r2SCAN run on layered perovskite LiLaTiO4 finished: K0 = 129 GPa
r2SCAN run on tetragonal Fe3Co4Si (I4/mmm) finished: K0 = 209 GPa
r2SCAN run on orthorhombic Co2NiAgAl4 (Pmm2) (remark: doubtful) finished: K0 = 154 GPa
r2SCAN run on tetragonal BaNd2PdO5 (P4/mbm) finished: K0 = 134 GPa